First-principles data

Ba2GaMg (Cmcm, no. 63) by r²SCAN → energy above the ground-state hull 0.0 meV/atom, cohesive energy per atom 2.46 eV/atom, DOS(E_F) 0.61 per eV per atom, bare Sommerfeld coefficient 5.80 mJ/(mol K²), theoretical density 4.35 g/cm³
Ba3C3IrN3 (P63/m, no. 176) by r²SCAN → phonon entropy at 50 K 45 J/(mol K), phonon entropy at 100 K 112 J/(mol K), phonon entropy at 200 K 210 J/(mol K), phonon entropy at 298 K 281 J/(mol K), phonon entropy at 600 K 426 J/(mol K), phonon entropy at 1000 K 543 J/(mol K)
AsP2Y3 (I4/mmm, no. 139) by r²SCAN → energy above the ground-state hull 6 meV/atom, cohesive energy per atom 5.51 eV/atom, DOS(E_F) 0.08 per eV per atom, bare Sommerfeld coefficient 1.08 mJ/(mol K²), theoretical density 4.75 g/cm³
BNbSi (Cmcm, no. 63) by r2SCAN, harmonic → upper edge divided by lower edge of the lowest-frequency gap in the r2SCAN phonon spectrum (set to 1 without a gap) 1.08, E_ZPE (r2SCAN) 68.5 meV/atom, harmonic vibrational entropy at 298 K from r2SCAN 48.9 J/(mol K)
CaGa4 (C2/m, no. 12) by r²SCAN → energy above the ground-state hull 0.0 meV/atom, cohesive energy per atom 3.11 eV/atom, DOS(E_F) 0.15 per eV per atom, bare Sommerfeld coefficient 1.80 mJ/(mol K²), theoretical density 5.34 g/cm³
Al3AuHf3Ir2 (P-62m, no. 189) by r²SCAN → energy above the ground-state hull 38 meV/atom, cohesive energy per atom 6.16 eV/atom, DOS(E_F) 0.17 per eV per atom, bare Sommerfeld coefficient 3.69 mJ/(mol K²), theoretical density 12.74 g/cm³, DFT+SOC formation energy -0.897 eV/atom
Cu5NiPt4 (C2/m, no. 12) by PBEsol+DMFT → electronic specific heat coefficient C_el/T 29.27 mJ/(mol K²)
As4BaCo2Nb2 (Pmna, no. 53) by PET-OMat, harmonic, on a structure that the potential relaxed and DFT didn't → edge ratio ν_high/ν_low of the lowest-lying vibrational band gap predicted by an ML potential (1 for a gapless spectrum) 1, E_ZP (ML potential) 29.4 meV/atom, harmonic lattice entropy at 298 K from ML force field phonons 322.2 J/(mol K)
B10IrY2 (Pbam, no. 55) by r²SCAN → energy above the ground-state hull 0.0 meV/atom, cohesive energy per atom 6.55 eV/atom, DOS(E_F) 0.15 per eV per atom, bare Sommerfeld coefficient 4.4 mJ/(mol K²), theoretical density 5.94 g/cm³, DFT+SOC formation energy -0.600 eV/atom
Au8Cu2Zn (C2/m, no. 12) by r²SCAN → energy above the ground-state hull 19 meV/atom, cohesive energy per atom 3.39 eV/atom, DOS(E_F) 0.30 per eV per atom, bare Sommerfeld coefficient 7.7 mJ/(mol K²), theoretical density 16.47 g/cm³, DFT+SOC formation energy -0.067 eV/atom
Ca3O5Ti (Pnma, no. 62) by PET-MAD, harmonic, on a structure that the potential relaxed and DFT didn't → edge ratio ν_high/ν_low of the lowest-lying vibrational band gap predicted by an ML potential (1 for a gapless spectrum) 1.19, E_ZP (ML potential) 61.4 meV/atom, harmonic lattice entropy at 298 K from ML force field phonons 183.6 J/(mol K)
BaPdSr3 (Pm-3m, no. 221) by GGA-PBEsol → lowest zone-center optical phonon frequency (negative if imaginary) 41.41 cm-1, average linear thermal expansion coefficient at room temperature 13.77 ×10⁻⁶ K⁻¹, overall Grueneisen parameter (T = 300 K) 0.882, isobaric heat capacity C_p at room temperature 127.35 J/(mol K), entropy at 298.15 K 264.95 J/(mol K)
Ba2Cu2ThSe5 (C2/m) by r2SCAN+rVV10 → constant-volume heat capacity at 50 K 112 J/(mol K), constant-volume heat capacity at 100 K 193 J/(mol K), constant-volume heat capacity at 200 K 233 J/(mol K), constant-volume heat capacity at 298 K 242 J/(mol K), constant-volume heat capacity at 600 K 247 J/(mol K), constant-volume heat capacity at 1000 K 249 J/(mol K)
amorphous Fe73Co15Ta12 by r²SCAN (remark: a learned potential made the glass; some cells are partly ordered) → vibrational entropy at room temperature 3.69 k_B per atom, ZPVE 35.2 meV/atom
Si0.74Mg0.18La0.08O1.145N0.423 glass by r2SCAN+rVV10 (remark: a learned potential made the glass) → vibrational entropy at room temperature 1.68 k_B per atom, ZPVE 98.0 meV/atom
Ag3Au4 (Immm) by r²SCAN → energy above the ground-state hull 1 meV/atom, cohesive energy per atom 3.26 eV/atom, DOS(E_F) 0.25 per eV per atom, bare Sommerfeld coefficient 4.06 mJ/(mol K²), theoretical density 15.15 g/cm³, DFT+SOC formation energy -0.070 eV/atom
Cu7Ti10S20 (Cm) by r²SCAN → energy above the ground-state hull 51 meV/atom, cohesive energy per atom 4.83 eV/atom, DOS(E_F) 0.44 per eV per atom, bare Sommerfeld coefficient 38.5 mJ/(mol K²), theoretical density 4.02 g/cm³ [lab value: Cu0.70TiS2 (alloy, AgCrSe2 (h.t.) type, R-3m): density = 4.04 g/cm³]
Fe68Si20B12 glass by r²SCAN (remark: a learned potential made the glass; some cells are partly ordered) → vibrational entropy at room temperature 2.93 k_B per atom, ZPVE 49.2 meV/atom
Bi5La4Sr (Immm, no. 71) by r2SCAN+rVV10 → energy above the ground-state hull 44 meV/atom, cohesive energy per atom 4.36 eV/atom, DOS(E_F) 0.46 per eV per atom, bare Sommerfeld coefficient 10.8 mJ/(mol K²), theoretical density 7.61 g/cm³, DFT+SOC formation energy -1.222 eV/atom
Cs2CdV2O6Cl2 (Cm) by r²SCAN → phonon entropy at 50 K 75 J/(mol K), phonon entropy at 100 K 174 J/(mol K), phonon entropy at 200 K 317 J/(mol K), phonon entropy at 298 K 416 J/(mol K), phonon entropy at 600 K 615 J/(mol K), phonon entropy at 1000 K 774 J/(mol K)
AlIr2Nb (Fm-3m, no. 225) by PBEsol+DMFT → electronic specific heat coefficient C_el/T 15.284 mJ/(mol K²)
La2O7ScTa (Imma, no. 74) by r²SCAN → constant-volume heat capacity at 50 K 41 J/(mol K), constant-volume heat capacity at 100 K 99 J/(mol K), constant-volume heat capacity at 200 K 180 J/(mol K), constant-volume heat capacity at 298 K 220 J/(mol K), constant-volume heat capacity at 600 K 257 J/(mol K), constant-volume heat capacity at 1000 K 268 J/(mol K)
AlNbW2 (P4/mmm, no. 123), 67% unlike-species pairs, P4/mmm ordering by PBEsol+DMFT → electronic specific heat coefficient C_el/T 6.920 mJ/(mol K²)
Ba2CoF6 (Cmce, no. 64) by r2SCAN+U → phonon entropy at 50 K 24.3 J/(mol K), phonon entropy at 100 K 81.9 J/(mol K), phonon entropy at 200 K 188.1 J/(mol K), phonon entropy at 298 K 265.5 J/(mol K), phonon entropy at 600 K 414.0 J/(mol K), phonon entropy at 1000 K 527.4 J/(mol K)